Simulation summary

compound  space group  theory  remark  result
Ti2Se3Te  #187  rev-vdW-DF2  -  energy of formation -0.9 eV/atom
AgZn2BO4  I-42m  r2SCAN  signs depend on the cell's orientation  second-harmonic coefficient (d14) 6.61 pm/V